Calculated properties

Rb2PdP2 in Cmcm, No. 63 by r²SCAN+rVV10 → 50 K vibrational entropy 38.0 J/(mol K), 100 K vibrational entropy 88.0 J/(mol K), 200 K vibrational entropy 157.0 J/(mol K), 298 K vibrational entropy 202.0 J/(mol K), 600 K vibrational entropy 286.0 J/(mol K), 1000 K vibrational entropy 349.5 J/(mol K)
Sr5V3O13 in P6_3/m, No. 176 by r²SCAN → 50 K vibrational entropy 48 J/(mol K), 100 K vibrational entropy 155 J/(mol K), 200 K vibrational entropy 351 J/(mol K), 298 K vibrational entropy 502 J/(mol K), 600 K vibrational entropy 817 J/(mol K), 1000 K vibrational entropy 1071 J/(mol K)
Sc6BiP4 in Cmcm, No. 63 by r²SCAN → ΔE_hull 0.0 meV atom⁻¹, energy of cohesion 5.08 eV atom⁻¹, electronic DOS g(EF) 0.35 per eV per atom, Sommerfeld parameter γ from the bare DOS at EF 9.0 mJ/(mol K²), D_calc 4.38 g/cm3, formation enthalpy with spin-orbit coupling -1.435 eV atom⁻¹
Hf3Ni6P5 in Pmmn, No. 59 by r²SCAN → ΔE_hull 38 meV atom⁻¹, energy of cohesion 5.51 eV atom⁻¹, electronic DOS g(EF) 0.39 per eV per atom, Sommerfeld parameter γ from the bare DOS at EF 12.9 mJ/(mol K²), D_calc 9.55 g/cm3, formation enthalpy with spin-orbit coupling -0.942 eV atom⁻¹